{"formula": "Ba2PaNpO6", "sg": "Fm-3m, no. 225", "xc": "r2SCAN", "Pa atomic magnetic moment μ(Pa) [Bohr magnetons]": 0.62, "Np atomic magnetic moment μ(Np) [Bohr magnetons]": 2.67}